| formula | symmetry | case | method | net spin moment [μ_B/atom] |
|---|---|---|---|---|
| ScFe$_2$Ga$_4$ | I4/mmm | at 2 GPa | PBEsol | 0.48 |
| Mn$_5$In$_2$Al | I4/mmm | - | PBEsol | 1.24 |
| K$_2$MoO$_4$ | C2/m | - | r2SCAN | 0.00 |
| VMn$_3$Se$_6$ | R-3 | - | PBEsol | 0.91 |
| Rb(UO$_2$)$_2$(C$_2$O$_4$)$_2$(OH)·2H$_2$O | P2$_1$/m | - | r2SCAN+U | 0.00 |
| MgZrNi4 | F-43m | - | r2SCAN | 0.00 |
| double perovskite LiLa$_2$RuO$_6$ | - | - | r2SCAN+U | 0.00 |
| MoBe3 | R-3m | - | r2SCAN | 0.00 |
| Zr$_2$CoBi | P2$_1$/m | - | r2SCAN | 0.00 |
| CuSn$_2$As$_3$ | Cc | - | r2SCAN | 0.00 |
| Ta$_2$Fe$_3$Ni | R-3m | 120° magnetically ordered state | SOGGA | 0.00 |
| Na2USiO6 | P21/m | - | r2SCAN | 0.00 |